LuAu₂In (Fm3̄m, cubic) | PET-OMAD-S (machine-learned potential) | unit-cell volume 317.1 Å³ | number of atoms in the cell 16
Nb2WIrO8 (Cmm2) | PBE | unit cell volume (24 atoms) 278.2 Å³
MnCo₃Ni (R3m, rhombohedral) | PBEsol | volume of the unit cell (hexagonal axes) 154.1 Å³ | number of formula units Z 3 | volume per atom 10.27 Å³
MnFeVO₆ (P4̄2₁m, tetragonal) | r2SCAN+U | unit cell volume 175.3 Å³ | number of atoms in the cell 18
Na₃VAs₂Cl₂ (Fmm2, orthorhombic) | PBE | conventional cell volume (Z = 4) 951.2 Å³
Bi₃InO (Pm3̄m, cubic) | LDA | volume of the conventional unit cell 119.7 Å³ | number of atoms in the cell 5 | volume per atom 23.93 Å³
monoclinic Gd₂MoO₆ | r2SCAN+U+rVV10 | unit cell volume (72 atoms) 938.9 Å³
Sr₅LaN₄ (C2/m, monoclinic) | r2SCAN | cell volume 482.4 Å³ | number of formula units Z 2
TeAsI (C2/m, monoclinic) | HSE06+D3 | conventional cell volume 383.8 Å³ | number of formula units Z 4
Ag₂HgSnS₄ (I4̄2m, tetragonal) | optB88-vdW | volume of the unit cell 413.2 Å³ | number of atoms in the cell 16 | volume per atom 25.83 Å³
Ag₃SCl (Pm3̄m, cubic) | r2SCAN | unit cell volume 112.3 Å³ | number of atoms in the cell 5
FeIr₂Rh (I4̄m2, tetragonal) | PBEsol | volume of the unit cell 106.2 Å³ | number of atoms in the cell 8 | volume per atom 13.27 Å³
Mn₂Cr₃O₁₂ (P2₁/c, monoclinic) | r2SCAN+U | unit-cell volume 944.5 Å³ | number of atoms in the cell 68 | volume per atom 13.89 Å³
LaHf2Al4 (I4/mmm) | OFR2 | unit-cell volume (14 atoms) 288.6 Å³ | volume per atom 20.61 Å³
GeO2 (C2221) | PBE | cell volume V 404.1 Å³ | number of atoms in the cell 24
CaB4 (P4/mbm) | r2SCAN | conventional cell volume 208.8 Å³ | number of atoms in the cell 20
Ba₂SrSb₂ (P3̄m1, trigonal) | PBEsol | volume of the unit cell 205.2 Å³ | number of atoms in the cell 5
NbRhCoAg (Pmmm, orthorhombic) | PBEsol | volume of the conventional unit cell (4 atoms) 56.32 Å³
Na₂Y₂Sb₂O (I4/mmm, tetragonal) | r2SCAN+rVV10 | volume of the conventional unit cell (Z = 2) 316.8 Å³
HfSe₂ (I4̄2d, tetragonal) | PET-MAD-S 1.6+D3(BJ) (machine-learned potential) | cell volume V 378.8 Å³ | number of formula units Z 4
Nb4Cr2Al3C3 (C2/c) | r2SCAN | cell volume (48 atoms) 651.8 Å³
ZnCd₃Se₄ (P4̄3m, cubic) | PBEsol | unit-cell volume (8 atoms) 213.3 Å³
Cr₂Mn₃Al (P4/mmm, tetragonal) | PET-OMat-S (machine-learned potential) | unit-cell volume 68.74 Å³ | number of atoms in the cell 6
YAu₆In (C2/m, monoclinic) | r2SCAN | cell volume (16 atoms) 305.6 Å³
Ba₂Sn₃O₈ (C2/m, monoclinic) | r2SCAN | unit cell volume (Z = 2) 421.7 Å³
MgIn₂S₄ (Imma, orthorhombic) | r2SCAN+rVV10 | cell volume V 616.6 Å³ | number of atoms in the cell 28
C₁₃H₁₂N₂O₂ (P1̄, triclinic) | r2SCAN+D4 | conventional cell volume 541.5 Å³ | number of atoms in the cell 58
PrMgSn (Pnma) | r2SCAN | volume of the conventional unit cell (Z = 4) 329.5 Å³ | volume per atom 27.46 Å³
HfZr₇C₄As (R3m, rhombohedral) | MACE-MPA-0 (machine-learned potential) | cell volume V (hexagonal axes, Z = 3) 699.1 Å³
WTi4C5 (R-3m) | r2SCAN+rVV10 | conventional cell volume (hexagonal axes) 304.0 Å³ | number of formula units Z 3
NiAl (P-6m2) | PET-OMat-S (machine-learned potential) | unit cell volume 25.01 Å³ | number of formula units Z 1
W₂CoNiSi₂ (R3̄m, rhombohedral) | r2SCAN+rVV10 | unit cell volume (hexagonal axes, Z = 3) 259.9 Å³ | volume per atom 14.44 Å³